Simulation summary

Task: estimate the r2SCAN+rVV10 result for monoclinic LiZnBr3 (P21/m).
Answer: energy above hull 29 meV/atom, cohesive energy 2.82 eV/atom and density 3.89 g/cm³

Task: estimate the r2SCAN meta-GGA result for tetragonal Sc2Ti2Sb2N (I4/mmm).
Answer: electrons per atom (filled shells, Sc 3d) 2.0, band centre from the Fermi level (filled shells, Sc 3d) -2.31 eV, electrons per atom (filled shells, Ti 3d) 2.8, band centre from the Fermi level (filled shells, Ti 3d) -2.30 eV, electrons per atom (filled shells, Sb 5s) 1.5 and band centre from the Fermi level (filled shells, Sb 5s) -10.42 eV

Task: estimate the r2SCAN meta-GGA result for tetragonal La2NHTe (I-4m2).
Answer: mean Bader basin volume (La) 21.6 Å³, mean Bader basin volume (N) 16.7 Å³, mean Bader basin volume (H) 8.7 Å³ and mean Bader basin volume (Te) 41.6 Å³

Task: estimate the r2SCAN shifted to the HSE06 gap result for Tl4CdU3O12 (Im-3m).
Answer: refractive index at long wavelengths 2.31, electronic permittivity 5.32, refractive index at 589 nm 2.41, Abbe number 17, onset of direct absorption at 1 per μm 3.33 eV and computed onset above band gap 0.33 eV

Q: What does r2SCAN meta-GGA give for CrMn3Pt12 (P4/mmm)?
A: The field gradient Vzz (Cr) is 2.01 ×10²¹ V/m², the field gradient's asymmetry (Cr) is 0.00, the quadrupole coupling size (Cr) is 7.30 MHz and the highest NQR line (Cr) is 3.65 MHz.

Q: What does r2SCAN meta-GGA give for hexagonal La3PdGa3Ge2 (P-62m)?
A: The bulk modulus is 73 GPa.

Task: estimate the HSE06+BSE result for PH4Br (P4/nmm) (+4.5% shear strain between [100] and [001]).
Answer: refractive index at 589 nm with excitons 2.204

Q: What does HSE06 with spin–orbit coupling give for conduction-band electrons in inverse perovskite Ca3SnO?
A: The highest power factor over relaxation time (300 K) is 4.5 ×10¹⁰ W/(m K² s), the highest power factor over relaxation time (600 K) is 12 ×10¹⁰ W/(m K² s) and the highest power factor over relaxation time (900 K) is 21 ×10¹⁰ W/(m K² s).

Task: estimate the r2SCAN+D3(BJ)-ATM result for C2CuN2Se2 (C2/m).
Answer: density of states within about 0.4 eV of the Fermi level 0.208 states/eV per atom, spin polarisation near the Fermi level -9.88 % and largest spin moment on one atom 0.271 μB

Q: What does r2SCAN+rVV10 give for non-crystalline Si46C20N34 (at.%, ρ = 2.993 g/cm³) (remark: a learned potential made the glass)?
A: The harmonic heat capacity (100 K) is 0.148 J/(g K), the harmonic heat capacity (150 K) is 0.308 J/(g K), the harmonic heat capacity (200 K) is 0.461 J/(g K), the harmonic heat capacity (250 K) is 0.596 J/(g K), the harmonic heat capacity (300 K) is 0.708 J/(g K) and the harmonic heat capacity (400 K) is 0.872 J/(g K).

Task: estimate the HSE06 with spin–orbit coupling result for valence-band holes in monoclinic Bi3ScS6 (P21/m).
Answer: Seebeck coefficient at 600 K (doping 1e+18 per cm³) 604 μV/K, Seebeck coefficient at 600 K (doping 1e+19 per cm³) 406 μV/K, Seebeck coefficient at 600 K (doping 1e+20 per cm³) 217 μV/K and Seebeck coefficient at 600 K (doping 1e+21 per cm³) 87 μV/K

Task: estimate the r2SCAN meta-GGA result for orthorhombic indium(I) tetrafluoroborate (InBF4) (Pmn21) (remark: signs depend on the cell's orientation).
Answer: second-harmonic coefficient (d31) -0.83 pm/V, second-harmonic coefficient (d33) -0.70 pm/V and second-harmonic coefficient (d32) -0.47 pm/V

Q: What does r2SCAN+rVV10 give for the (11-20) facet of rhombohedral LuCuO2 (R-3m) (film 6.8 angstroms in thickness)?
A: The surface electron affinity is 2.03 eV.

Q: What does PET-OMat-S (machine-learned potential) give for monoclinic Sn3Pb3S2Se4 (C2) ((010) in-plane biaxial strain of +0.5%)?
A: The lowest optical phonon at the zone centre (negative if imaginary) is -33.82 cm⁻¹.

Task: estimate the r2SCAN+rVV10 result for C20H24N4O8 (P-1).
Answer: nearest neighbours (H–N) 1.02 Å, nearest neighbours (H–O) 1.02 Å, nearest neighbours (C–H) 1.08 Å, nearest neighbours (C–O) 1.22 Å, nearest neighbours (C–N) 1.32 Å and nearest neighbours (C–C) 1.33 Å

Task: estimate the r2SCAN meta-GGA result for Ca4Hg3Sb (I4/mmm).
Answer: states at the Fermi level per eV per atom of its element (Ca 3d) 0.32, states at the Fermi level per eV per atom of its element (Hg 5d) 0.009, states at the Fermi level per eV per atom of its element (Sb 5s) 0.051 and states at the Fermi level per eV per atom of its element (Sb 5p) 0.13

Task: estimate the r2SCAN meta-GGA result for the (110) facet of orthorhombic ordered K0.8Na0.2TaO3 (Pmm2).
Answer: surface energy 1.15 J/m²

Task: estimate the r2SCAN meta-GGA result for cubic Nb6FeRh (Pm-3).
Answer: lattice constant a 5.103 Å

Task: estimate the r2SCAN meta-GGA result for orthorhombic PbPa2MoO8 (Cmmm).
Answer: volume 15.0 Å³ per atom

Task: estimate the HSE06 hybrid DFT result for CaU2O6 (Immm).
Answer: computed least direct gap 2.56 eV

Q: What does r2SCAN meta-GGA give for tetragonal Nb3As2 (P4/m)?
A: The volume is 17.2 Å³ per atom.

Q: What does r2SCAN with HSE06 band edges give for a Co_{Sc} center in cubic Sc4C3 (I-43d) (defect formation energy minimized over growth conditions) (remark: further charges may be stable)?
A: The formation energy with Fermi level in mid gap is 1.63 eV.

Task: estimate the DFT-LDA result for LiYCl4 (C2/m) (remark: doubtful: it includes the strain energy of another functional's geometry).
Answer: formation energy -2.31 eV per atom

Q: What does r2SCAN shifted to the HSE06 gap give for PbBi2Nb2O9 (I4/mmm)?
A: The refractive index at long wavelengths is 2.43, the electronic permittivity is 5.91, the refractive index at 589 nm is 2.53, the birefringence at long wavelengths is 0.071, the birefringence at 589 nm is 0.081 and the onset of direct absorption at 1 per μm is 4.02 eV.

Q: What does r2SCAN meta-GGA give for Bi2ZrO5 (Pnma)?
A: The field gradient Vzz (Bi) is -15.3 ×10²¹ V/m², the field gradient's asymmetry (Bi) is 0.95, the quadrupole coupling size (Bi) is 156 MHz, the highest NQR line (Bi) is 23.9 MHz, the field gradient Vzz (Zr) is 2.62 ×10²¹ V/m² and the field gradient's asymmetry (Zr) is 0.98.

Q: What does r2SCAN meta-GGA give for tetragonal ordered PdIn0.5Ga0.5 (P4/mmm)?
A: The formation energy is -0.57 eV per atom.

Task: estimate the AMSET without the carriers' screening of phonons (r2SCAN's bands fitted to HSE06's, with spin-orbit coupling) result for triclinic NbRe5Te8 (P1) (temperature: 600, bands: hse06, carriers: holes, doping: 19).
Answer: share of polar phonons in the pure crystal's scattering of holes at 600 K 63 %, rate at which polar phonons scatter holes in the pure crystal at 600 K 8.7 per ps and Seebeck coefficient with 10¹⁹ holes per cm³ at 600 K by AMSET 373 μV/K

Task: estimate the r2SCAN meta-GGA result for a random alloy of IrAl0.5Sc0.5 (Pm-3m).
Answer: volume 14.9 Å³ per atom

Q: What does HSE06 hybrid DFT give for orthorhombic CaCu4S3 (Cmcm)?
A: The computed least direct gap is 1.32 eV and the computed band gap with spin-orbit coupling is 1.04 eV.

Q: What does HSE06 hybrid DFT give for stannite copper zinc germanium sulfide?
A: The formation energy is -0.58 eV per atom.

Task: estimate the r2SCAN meta-GGA result for orthorhombic CaRhIn4 (Pmma).
Answer: states at the Fermi level per eV per atom of its element (Ca 3d) 0.17, states at the Fermi level per eV per atom of its element (Rh 4d) 0.19, states at the Fermi level per eV per atom of its element (In 5s) 0.025 and states at the Fermi level per eV per atom of its element (In 5p) 0.18

Q: What does r2SCAN meta-GGA give for the C_{O}-Ti_{Ga} complex in beta-gallium oxide (C2/m)?
A: The lowest energy found relative to the nearest pair (charge -1, 3.64 Å apart) is 0.11 eV.